First-principles data

## La2IBr2 (#12)
r²SCAN+rVV10 results
nearest neighbours (La–Br): 3.03 Å
nearest neighbours (La–I): 3.26 Å

## Zr4AgZn5 intermetallic (#123)
r2SCAN results
nearest neighbours (Ag–Zn): 2.74 Å
nearest neighbours (Zr–Zn): 2.86 Å

## CoK5PoO2 (#123)
r²SCAN+rVV10 results
nearest neighbours (Co–O): 1.74 Å
nearest neighbours (K–O): 2.70 Å
nearest neighbours (K–Po): 3.65 Å

## TiFeGa2 (P4/mmm)
r2SCAN results
nearest neighbours (Ga–Ga): 2.72 Å
nearest neighbours (Ti–Fe): 2.72 Å

## YRhAl intermetallic (#189)
r2SCAN results
nearest neighbours (Rh–Al): 2.60 Å
nearest neighbours (Y–Rh): 2.91 Å

## lanthanum copper phosphide (La2Cu6P5) (#139)
r2SCAN results
nearest neighbours (Cu–P): 2.33 Å
nearest neighbours (La–P): 3.12 Å

## K3Mg2VF9 (P-3m1)
r²SCAN+U results
nearest neighbours (Mg–F): 1.98 Å
nearest neighbours (V–F): 2.07 Å
nearest neighbours (K–F): 2.84 Å

## calcium cadmium oxide (Ca3Cd2O5) (#12)
r2SCAN results
nearest neighbours (Cd–O): 2.35 Å
nearest neighbours (Ca–O): 2.36 Å

## PbOs(PO4)2 (C2/m)
r2SCAN results
nearest neighbours (P–O): 1.51 Å
nearest neighbours (Os–O): 1.95 Å
nearest neighbours (Pb–O): 2.61 Å

## Rb3LaAs2O6 (P-3m1)
r2SCAN results
nearest neighbours (As–O): 1.77 Å
nearest neighbours (La–O): 2.40 Å
nearest neighbours (Rb–O): 3.02 Å

## hafnium titanium oxide (Hf7TiO16) (#1)
r2SCAN results
nearest neighbours (Ti–O): 1.84 Å
nearest neighbours (Hf–O): 2.01 Å

## gadolinium gallium oxide (Gd3GaO) (#221)
r2SCAN results
nearest neighbours (Gd–O): 2.38 Å
nearest neighbours (Gd–Ga): 3.36 Å

## CuPS3 (#12)
r2SCAN results
nearest neighbours (P–S): 2.01 Å
nearest neighbours (Cu–S): 2.33 Å

## bismuth iron fluoride (BiFeF6) (#148)
r²SCAN+U results
nearest neighbours (Fe–F): 1.94 Å
nearest neighbours (Bi–F): 2.27 Å

## InSb3F18 (P-3c1)
r²SCAN+rVV10 results
nearest neighbours (Sb–F): 1.85 Å
nearest neighbours (In–F): 2.08 Å

## cesium protactinium uranium telluride (Cs3PaU2Te6) (#12)
r²SCAN+rVV10 results
nearest neighbours (Pa–Te): 3.15 Å
nearest neighbours (U–Te): 3.17 Å
nearest neighbours (Cs–Te): 3.77 Å

## K3NpO4(O2) (P21/c)
r2SCAN results
nearest neighbours (O–O): 1.45 Å
nearest neighbours (Np–O): 1.88 Å
nearest neighbours (K–O): 2.67 Å

## lithium uranium oxide (Li2UO4) (#62)
r2SCAN results
nearest neighbours (Li–O): 1.89 Å
nearest neighbours (U–O): 1.91 Å

## LaCo2Ni3 intermetallic (#65)
r2SCAN results
nearest neighbours (Co–Co): 2.40 Å
nearest neighbours (Co–Ni): 2.40 Å
nearest neighbours (La–Ni): 2.89 Å

## MoW3Te4Se4 (#156)
r²SCAN+rVV10 results
nearest neighbours (W–Se): 2.55 Å
nearest neighbours (Mo–Te): 2.70 Å
nearest neighbours (W–Te): 2.70 Å

## Na3PtPu3S8 (R-3m)
r2SCAN results
nearest neighbours (Pt–S): 2.46 Å
nearest neighbours (Pu–S): 2.77 Å
nearest neighbours (Na–S): 2.89 Å

## barium platinum zirconium oxide (Ba3Pt2ZrO9) (#194)
r2SCAN results
nearest neighbours (Pt–O): 2.01 Å
nearest neighbours (Zr–O): 2.07 Å
nearest neighbours (Ba–O): 2.91 Å

## Eu2Si5N8 (#31)
r2SCAN results
nearest neighbours (Si–N): 1.67 Å
nearest neighbours (Eu–N): 2.52 Å

## rubidium lanthanum zirconium selenide (Rb3La3ZrSe8) (#166)
r²SCAN+rVV10 results
nearest neighbours (Zr–Se): 2.74 Å
nearest neighbours (La–Se): 2.99 Å
nearest neighbours (Rb–Se): 3.42 Å